Calculated properties

Compound	Symmetry	System	Theory	Remark	Result
BiMg2O2(AsO4)	#63	holes	r²SCAN + spin-orbit coupling	-	thermoelectric power at room temperature and a carrier density of 1e+18 cm⁻³ 733 uV/K; thermoelectric power at room temperature and a carrier density of 1e+19 cm⁻³ 535 uV/K; thermoelectric power at room temperature and a carrier density of 1e+20 cm⁻³ 337 uV/K; thermoelectric power at room temperature and a carrier density of 1e+21 cm⁻³ 147 uV/K
SrY2Si3O10	P-1	holes	HSE06 + spin-orbit coupling	The holes are so heavy that they may hop rather than move in bands, which the calculation assumes	thermoelectric power at room temperature and a carrier density of 1e+18 cm⁻³ 718 uV/K; thermoelectric power at room temperature and a carrier density of 1e+19 cm⁻³ 520 uV/K; thermoelectric power at room temperature and a carrier density of 1e+20 cm⁻³ 321 uV/K; thermoelectric power at room temperature and a carrier density of 1e+21 cm⁻³ 121 uV/K
Zn(N3)2	#14	free carriers (electrons)	HSE06 + spin-orbit coupling	The electrons are so heavy that they may hop rather than move in bands, which the calculation assumes	thermoelectric power at room temperature and a carrier density of 1e+18 cm⁻³ -720 uV/K; thermoelectric power at room temperature and a carrier density of 1e+19 cm⁻³ -521 uV/K; thermoelectric power at room temperature and a carrier density of 1e+20 cm⁻³ -322 uV/K; thermoelectric power at room temperature and a carrier density of 1e+21 cm⁻³ -118 uV/K
Li16Ta2ON8	#148	holes	r²SCAN + spin-orbit coupling	-	thermoelectric power at room temperature and a carrier density of 1e+18 cm⁻³ 768 uV/K; thermoelectric power at room temperature and a carrier density of 1e+19 cm⁻³ 569 uV/K; thermoelectric power at room temperature and a carrier density of 1e+20 cm⁻³ 371 uV/K; thermoelectric power at room temperature and a carrier density of 1e+21 cm⁻³ 175 uV/K
Na3RuH7	P42/mnm	electrons	r²SCAN + spin-orbit coupling	-	thermoelectric power at room temperature and a carrier density of 1e+18 cm⁻³ -552 uV/K; thermoelectric power at room temperature and a carrier density of 1e+19 cm⁻³ -355 uV/K; thermoelectric power at room temperature and a carrier density of 1e+20 cm⁻³ -168 uV/K; thermoelectric power at room temperature and a carrier density of 1e+21 cm⁻³ -36 uV/K
BaCu2SnS4	#152	holes	r²SCAN + spin-orbit coupling	The undoped crystal's own electrons and holes change the coefficient by 10 μV/K or more up to 10¹⁹ per cm³ at 900 K, and the second set's often at heavier doping and lower temperature too. Those values, of which some even have their sign reversed, hang on the gap, and on giving electrons and holes the same relaxation time. r2SCAN usually makes a gap too narrow. HSE06 gives these bands a gap of 1.60 eV	thermoelectric power at room temperature and a carrier density of 1e+18 cm⁻³ 516 uV/K; thermoelectric power at room temperature and a carrier density of 1e+19 cm⁻³ 323 uV/K; thermoelectric power at room temperature and a carrier density of 1e+20 cm⁻³ 152 uV/K; thermoelectric power at room temperature and a carrier density of 1e+21 cm⁻³ 59 uV/K
HfVO4F	C2/m	holes	r²SCAN + spin-orbit coupling	The holes are so heavy that they may hop rather than move in bands, which the calculation assumes	thermoelectric power at room temperature and a carrier density of 1e+18 cm⁻³ 783 uV/K; thermoelectric power at room temperature and a carrier density of 1e+19 cm⁻³ 585 uV/K; thermoelectric power at room temperature and a carrier density of 1e+20 cm⁻³ 386 uV/K; thermoelectric power at room temperature and a carrier density of 1e+21 cm⁻³ 185 uV/K
CdPo	F-43m	electrons	r²SCAN + spin-orbit coupling	The undoped crystal's own electrons and holes change the coefficient by 10 μV/K or more up to 10¹⁸ per cm³ at 300 K, up to 10¹⁹ at 600 K and up to 10¹⁹ at 900 K, and the second set's often at heavier doping and lower temperature too. Those values hang on the gap, and on giving electrons and holes the same relaxation time. r2SCAN can close a real gap. HSE06 gives these bands no gap	thermoelectric power at room temperature and a carrier density of 1e+18 cm⁻³ -74 uV/K; thermoelectric power at room temperature and a carrier density of 1e+19 cm⁻³ -73 uV/K; thermoelectric power at room temperature and a carrier density of 1e+20 cm⁻³ -24 uV/K
CsHgBr3	#152	free carriers (electrons)	r²SCAN + spin-orbit coupling	-	thermoelectric power at room temperature and a carrier density of 1e+18 cm⁻³ -408 uV/K; thermoelectric power at room temperature and a carrier density of 1e+19 cm⁻³ -216 uV/K; thermoelectric power at room temperature and a carrier density of 1e+20 cm⁻³ -69 uV/K
Mg2Rh5BeB2	#127	free carriers (electrons)	r²SCAN + spin-orbit coupling	The undoped crystal's own electrons and holes change the coefficient by 10 μV/K or more up to 10²¹ per cm³ at 300 K, up to 10²¹ at 600 K and up to 10²¹ at 900 K, and the second set's often at heavier doping and lower temperature too. Those values, of which some even have their sign reversed, hang on the overlap, and on giving electrons and holes the same relaxation time. r2SCAN can close a real gap	thermoelectric power at room temperature and a carrier density of 1e+18 cm⁻³ 1 uV/K; thermoelectric power at room temperature and a carrier density of 1e+19 cm⁻³ 1 uV/K; thermoelectric power at room temperature and a carrier density of 1e+20 cm⁻³ 1 uV/K; thermoelectric power at room temperature and a carrier density of 1e+21 cm⁻³ 2 uV/K
YAgSi	P-62m	electrons	HSE06 + spin-orbit coupling	-	thermoelectric power at room temperature and a carrier density of 1e+18 cm⁻³ -22 uV/K; thermoelectric power at room temperature and a carrier density of 1e+19 cm⁻³ -22 uV/K; thermoelectric power at room temperature and a carrier density of 1e+20 cm⁻³ -24 uV/K; thermoelectric power at room temperature and a carrier density of 1e+21 cm⁻³ -14 uV/K
SnTaF7	P21/m	holes	HSE06 + spin-orbit coupling	-	thermoelectric power at room temperature and a carrier density of 1e+18 cm⁻³ 760 uV/K; thermoelectric power at room temperature and a carrier density of 1e+19 cm⁻³ 562 uV/K; thermoelectric power at room temperature and a carrier density of 1e+20 cm⁻³ 364 uV/K; thermoelectric power at room temperature and a carrier density of 1e+21 cm⁻³ 165 uV/K
GaVO4	#12	holes	r²SCAN + spin-orbit coupling	-	thermoelectric power at room temperature and a carrier density of 1e+18 cm⁻³ 712 uV/K; thermoelectric power at room temperature and a carrier density of 1e+19 cm⁻³ 514 uV/K; thermoelectric power at room temperature and a carrier density of 1e+20 cm⁻³ 318 uV/K; thermoelectric power at room temperature and a carrier density of 1e+21 cm⁻³ 138 uV/K
calcite-type AlBO3	-	holes	r²SCAN + spin-orbit coupling	-	thermoelectric power at room temperature and a carrier density of 1e+18 cm⁻³ 664 uV/K; thermoelectric power at room temperature and a carrier density of 1e+19 cm⁻³ 466 uV/K; thermoelectric power at room temperature and a carrier density of 1e+20 cm⁻³ 272 uV/K; thermoelectric power at room temperature and a carrier density of 1e+21 cm⁻³ 108 uV/K
BaZn3ScGaO7	#186	holes	r²SCAN + spin-orbit coupling	-	thermoelectric power at room temperature and a carrier density of 1e+18 cm⁻³ 751 uV/K; thermoelectric power at room temperature and a carrier density of 1e+19 cm⁻³ 552 uV/K; thermoelectric power at room temperature and a carrier density of 1e+20 cm⁻³ 355 uV/K; thermoelectric power at room temperature and a carrier density of 1e+21 cm⁻³ 162 uV/K
Bi2OF4	#15	holes	r²SCAN + spin-orbit coupling	-	thermoelectric power at room temperature and a carrier density of 1e+18 cm⁻³ 701 uV/K; thermoelectric power at room temperature and a carrier density of 1e+19 cm⁻³ 503 uV/K; thermoelectric power at room temperature and a carrier density of 1e+20 cm⁻³ 305 uV/K; thermoelectric power at room temperature and a carrier density of 1e+21 cm⁻³ 114 uV/K
dolomite-type BaTi(BO3)2	-	holes	r²SCAN + spin-orbit coupling	-	thermoelectric power at room temperature and a carrier density of 1e+18 cm⁻³ 643 uV/K; thermoelectric power at room temperature and a carrier density of 1e+19 cm⁻³ 445 uV/K; thermoelectric power at room temperature and a carrier density of 1e+20 cm⁻³ 252 uV/K; thermoelectric power at room temperature and a carrier density of 1e+21 cm⁻³ 87 uV/K
LaCuSn	#194	holes	HSE06 + spin-orbit coupling	-	thermoelectric power at room temperature and a carrier density of 1e+18 cm⁻³ -11 uV/K; thermoelectric power at room temperature and a carrier density of 1e+19 cm⁻³ -11 uV/K; thermoelectric power at room temperature and a carrier density of 1e+20 cm⁻³ -11 uV/K
InGa3N4	Cm	electrons	HSE06 + spin-orbit coupling	-	thermoelectric power at room temperature and a carrier density of 1e+18 cm⁻³ -268 uV/K; thermoelectric power at room temperature and a carrier density of 1e+19 cm⁻³ -103 uV/K; thermoelectric power at room temperature and a carrier density of 1e+20 cm⁻³ -27 uV/K
BiInS	#12	free carriers (electrons)	HSE06 + spin-orbit coupling	-	thermoelectric power at room temperature and a carrier density of 1e+18 cm⁻³ -303 uV/K; thermoelectric power at room temperature and a carrier density of 1e+19 cm⁻³ -134 uV/K; thermoelectric power at room temperature and a carrier density of 1e+20 cm⁻³ -42 uV/K
AgTaO3	R-3c	holes	r²SCAN + spin-orbit coupling	-	thermoelectric power at room temperature and a carrier density of 1e+18 cm⁻³ 771 uV/K; thermoelectric power at room temperature and a carrier density of 1e+19 cm⁻³ 573 uV/K; thermoelectric power at room temperature and a carrier density of 1e+20 cm⁻³ 375 uV/K; thermoelectric power at room temperature and a carrier density of 1e+21 cm⁻³ 183 uV/K
triclinic RhBi2	-	free carriers (electrons)	r²SCAN + spin-orbit coupling	The undoped crystal's own electrons and holes change the coefficient by 10 μV/K or more up to 10²⁰ per cm³ at 300 K, up to 10²¹ at 600 K and up to 10²¹ at 900 K, and the second set's often at heavier doping and lower temperature too. Those values, of which some even have their sign reversed, hang on the overlap, and on giving electrons and holes the same relaxation time. HSE06 gives these bands no gap	thermoelectric power at room temperature and a carrier density of 1e+18 cm⁻³ 4 uV/K; thermoelectric power at room temperature and a carrier density of 1e+19 cm⁻³ 4 uV/K; thermoelectric power at room temperature and a carrier density of 1e+20 cm⁻³ 0 uV/K; thermoelectric power at room temperature and a carrier density of 1e+21 cm⁻³ -22 uV/K
Li2C6H4O8S2·2H2O	#2	holes	r²SCAN + spin-orbit coupling	The holes are so heavy that they may hop rather than move in bands, which the calculation assumes	thermoelectric power at room temperature and a carrier density of 1e+18 cm⁻³ 736 uV/K; thermoelectric power at room temperature and a carrier density of 1e+19 cm⁻³ 538 uV/K; thermoelectric power at room temperature and a carrier density of 1e+20 cm⁻³ 339 uV/K; thermoelectric power at room temperature and a carrier density of 1e+21 cm⁻³ 137 uV/K
γ-LiBO2	-	holes	HSE06 + spin-orbit coupling	-	thermoelectric power at room temperature and a carrier density of 1e+18 cm⁻³ 687 uV/K; thermoelectric power at room temperature and a carrier density of 1e+19 cm⁻³ 489 uV/K; thermoelectric power at room temperature and a carrier density of 1e+20 cm⁻³ 295 uV/K; thermoelectric power at room temperature and a carrier density of 1e+21 cm⁻³ 128 uV/K
BaYZn3GaO7	#186	free carriers (electrons)	HSE06 + spin-orbit coupling	-	thermoelectric power at room temperature and a carrier density of 1e+18 cm⁻³ -356 uV/K; thermoelectric power at room temperature and a carrier density of 1e+19 cm⁻³ -171 uV/K; thermoelectric power at room temperature and a carrier density of 1e+20 cm⁻³ -47 uV/K
inverse spinel Mg2SnO4	#74	holes	r²SCAN + spin-orbit coupling	-	thermoelectric power at room temperature and a carrier density of 1e+18 cm⁻³ 807 uV/K; thermoelectric power at room temperature and a carrier density of 1e+19 cm⁻³ 608 uV/K; thermoelectric power at room temperature and a carrier density of 1e+20 cm⁻³ 410 uV/K; thermoelectric power at room temperature and a carrier density of 1e+21 cm⁻³ 211 uV/K
P-phase Cu2MoS4	-	holes	HSE06 + spin-orbit coupling	-	thermoelectric power at room temperature and a carrier density of 1e+18 cm⁻³ 580 uV/K; thermoelectric power at room temperature and a carrier density of 1e+19 cm⁻³ 383 uV/K; thermoelectric power at room temperature and a carrier density of 1e+20 cm⁻³ 199 uV/K; thermoelectric power at room temperature and a carrier density of 1e+21 cm⁻³ 85 uV/K
Sr2InTaO6	#12	holes	HSE06 + spin-orbit coupling	-	thermoelectric power at room temperature and a carrier density of 1e+18 cm⁻³ 735 uV/K; thermoelectric power at room temperature and a carrier density of 1e+19 cm⁻³ 538 uV/K; thermoelectric power at room temperature and a carrier density of 1e+20 cm⁻³ 343 uV/K; thermoelectric power at room temperature and a carrier density of 1e+21 cm⁻³ 166 uV/K
Sr2Sb2O2S3	C2/m	holes	r²SCAN + spin-orbit coupling	-	thermoelectric power at room temperature and a carrier density of 1e+18 cm⁻³ 468 uV/K; thermoelectric power at room temperature and a carrier density of 1e+19 cm⁻³ 273 uV/K; thermoelectric power at room temperature and a carrier density of 1e+20 cm⁻³ 106 uV/K; thermoelectric power at room temperature and a carrier density of 1e+21 cm⁻³ 43 uV/K
Ba3InB9O18	#176	free carriers (electrons)	r²SCAN + spin-orbit coupling	-	thermoelectric power at room temperature and a carrier density of 1e+18 cm⁻³ -432 uV/K; thermoelectric power at room temperature and a carrier density of 1e+19 cm⁻³ -238 uV/K; thermoelectric power at room temperature and a carrier density of 1e+21 cm⁻³ -11 uV/K
MgAgAs-type YAuPb	-	holes	HSE06 + spin-orbit coupling	-	thermoelectric power at room temperature and a carrier density of 1e+18 cm⁻³ -30 uV/K; thermoelectric power at room temperature and a carrier density of 1e+19 cm⁻³ -25 uV/K; thermoelectric power at room temperature and a carrier density of 1e+20 cm⁻³ 30 uV/K; thermoelectric power at room temperature and a carrier density of 1e+21 cm⁻³ 18 uV/K
CdGa4As4S	#160	holes	r²SCAN + spin-orbit coupling	The undoped crystal's own electrons and holes change the coefficient by 10 μV/K or more up to 10¹⁸ per cm³ at 900 K, and the second set's often at heavier doping and lower temperature too. Those values hang on the gap, and on giving electrons and holes the same relaxation time. r2SCAN usually makes a gap too narrow. HSE06 gives these bands a gap of 1.17 eV	thermoelectric power at room temperature and a carrier density of 1e+18 cm⁻³ 361 uV/K; thermoelectric power at room temperature and a carrier density of 1e+19 cm⁻³ 177 uV/K; thermoelectric power at room temperature and a carrier density of 1e+20 cm⁻³ 74 uV/K